{"formula": "Pb(OH)At", "sg": "Pnma", "xc": "r2SCAN", "main component Vzz of the EFG tensor at H [×10²¹ V/m²]": 4.27, "EFG asymmetry parameter η at the H site": 0.00, "absolute value of eQV_zz/h at the hydrogen nucleus [MHz]": 0.295, "maximum hydrogen nuclear quadrupole resonance (NQR) frequency [MHz]": 0.222, "main component Vzz of the EFG tensor at At [×10²¹ V/m²]": 17.1, "EFG asymmetry parameter η at the At site": 0.18}